With SOGGA, we obtain for CoAgP (#129) a conventional cell volume (Z = 2) of 79.48 Å³ and a volume per atom of 13.25 Å³.
With GFN1-xTB (tight binding), we obtain for AlGaPAs (#25) a conventional cell volume (4 atoms) of 88.84 Å³ and a volume per atom of 22.21 Å³.
With r2SCAN+rVV10, we obtain for monoclinic silver telluride a conventional cell volume (12 atoms) of 269.8 Å³ and a volume per atom of 22.48 Å³.
Calculations on NiLaB (#142) with r²SCAN yield a conventional cell volume of 810.7 Å³ and a number of atoms in the cell of 48.
With LAK, we obtain for gallium phosphide (GaP) a conventional cell volume (Z = 4) of 168.1 Å³.
With HSE, we obtain for Ge7Si (#160) a conventional cell volume (hexagonal axes) of 541.3 Å³ and a number of formula units Z of 3.
With r²SCAN, we obtain for AuNa3S2 (#167) a conventional cell volume (hexagonal axes) of 833.0 Å³ and a number of atoms in the cell of 36.
With r2SCAN+U, we obtain for CrCs3F5 (#127) a conventional cell volume of 412.9 Å³ and a number of formula units Z of 2.
With HSE, we obtain for Ag2SrGeSe4 (#82) a conventional cell volume (16 atoms) of 471.0 Å³ and a volume per atom of 29.44 Å³.
Calculations on ScAuBr4 (#12) with PET-MAD-S 1.6+D3(BJ) (machine-learned potential) yield a conventional cell volume (Z = 2) of 337.3 Å³.
With PBE+D3(BJ), we obtain for PtSnS4 (#10) a conventional cell volume (Z = 1) of 120.4 Å³.
With r²SCAN, we obtain for W3Nb3PtAg (Pmmm) a conventional cell volume (Z = 1) of 133.4 Å³ and a volume per atom of 16.67 Å³.
With HSEsol, we obtain for LaRb3I2Br4 (#166) a conventional cell volume (hexagonal axes) of 1247 Å³ and a number of atoms in the cell of 30.
Calculations on HgCaTe2 (#12) with r2SCAN+rVV10 yield a conventional cell volume (8 atoms) of 268.3 Å³.
Calculations on cesium selenide (Cs2Se) (#194) with r²SCAN yield a conventional cell volume of 251.9 Å³ and a number of atoms in the cell of 6.
With PET-OMat-S (machine-learned potential), we obtain for ScNiLiAl (Imm2) a conventional cell volume (Z = 2) of 118.2 Å³.
With rVV10, we obtain for RuNO2F6 (#65) a conventional cell volume (Z = 2) of 260.4 Å³.
With r²SCAN, we obtain for TiY2N2Se2 (#142) a conventional cell volume (56 atoms) of 972.7 Å³.
With GGA-PBEsol, we obtain for HgCdPdK2Cl8 (#8) a conventional cell volume (26 atoms) of 657.6 Å³ and a volume per atom of 25.29 Å³.
Calculations on Ga4CuNi2 (#139) with r2SCAN+rVV10 yield a conventional cell volume (Z = 2) of 187.9 Å³.
With r²SCAN, we obtain for AlGa2BAs4 (#121) a conventional cell volume of 323.3 Å³ and a number of formula units Z of 2.
Calculations on AuBiSb (P213) with r2SCAN+rVV10 yield a conventional cell volume (Z = 4) of 316.3 Å³.
With SevenNet-l3i5 (machine-learned potential), we obtain for AlNb (#129) a conventional cell volume (Z = 2) of 68.62 Å³.
With r2SCAN+U+rVV10, we obtain for VPb3Br2Cl6 (#12) a conventional cell volume (Z = 2) of 711.8 Å³ and a volume per atom of 29.66 Å³.